Calculated properties

Task: estimate the r2SCAN+rVV10 result for Cu(NO3)2 [P-1] (at 300 K).
Answer: intragrain lattice thermal conductivity along a for a grain size of 100 nm 5.6 W m⁻¹ K⁻¹, κ_L along b in a single 100 nm grain 2.9 W m⁻¹ K⁻¹ and κ_L ∥ c (within one 100 nm grain) 1.0 W m⁻¹ K⁻¹

Task: estimate the r2SCAN+rVV10 result for bismuth(III) telluride [P-3m1] (at 300 K).
Answer: intragrain lattice thermal conductivity along a for a grain size of 100 nm 1.8 W m⁻¹ K⁻¹, κ_L along b in a single 100 nm grain 1.8 W m⁻¹ K⁻¹ and κ_L ∥ c (within one 100 nm grain) 0.37 W m⁻¹ K⁻¹

Q: What does r2SCAN+rVV10 give for DyKS2 [R-3m] (at 600 K)?
A: The intragrain lattice thermal conductivity along a for a grain size of 100 nm is 2.4 W m⁻¹ K⁻¹, the κ_L along b in a single 100 nm grain is 2.4 W m⁻¹ K⁻¹ and the κ_L ∥ c (within one 100 nm grain) is 0.99 W m⁻¹ K⁻¹.

Q: What does r2SCAN+U give for magnesium manganese(III) oxide [I4_1/a] (at 300 K)?
A: The intragrain lattice thermal conductivity along a for a grain size of 100 nm is 8.4 W m⁻¹ K⁻¹, the κ_L along b in a single 100 nm grain is 8.4 W m⁻¹ K⁻¹ and the κ_L ∥ c (within one 100 nm grain) is 9.6 W m⁻¹ K⁻¹.

Task: estimate the r2SCAN+rVV10 result for Al2As2Sr [R-3m] (at 600 K).
Answer: intragrain lattice thermal conductivity along a for a grain size of 100 nm 4.7 W m⁻¹ K⁻¹, κ_L along b in a single 100 nm grain 4.7 W m⁻¹ K⁻¹ and κ_L ∥ c (within one 100 nm grain) 3.5 W m⁻¹ K⁻¹

Q: What does r2SCAN give for Ca2P2Se6 [P2_1/c] (at 600 K)?
A: The intragrain lattice thermal conductivity along a for a grain size of 100 nm is 0.50 W m⁻¹ K⁻¹, the κ_L along b in a single 100 nm grain is 0.54 W m⁻¹ K⁻¹ and the κ_L ∥ c (within one 100 nm grain) is 0.50 W m⁻¹ K⁻¹.

Q: What does r2SCAN+rVV10 give for RbMg4Sb3 [P4/mmm] (at 300 K)?
A: The intragrain lattice thermal conductivity along a for a grain size of 100 nm is 2.0 W m⁻¹ K⁻¹, the κ_L along b in a single 100 nm grain is 2.0 W m⁻¹ K⁻¹ and the κ_L ∥ c (within one 100 nm grain) is 0.39 W m⁻¹ K⁻¹.

Q: What does r2SCAN give for aluminium oxide [Pna2_1] (at 300 K)?
A: The intragrain lattice thermal conductivity along a for a grain size of 100 nm is 8.1 W m⁻¹ K⁻¹, the κ_L along b in a single 100 nm grain is 6.1 W m⁻¹ K⁻¹ and the κ_L ∥ c (within one 100 nm grain) is 5.7 W m⁻¹ K⁻¹.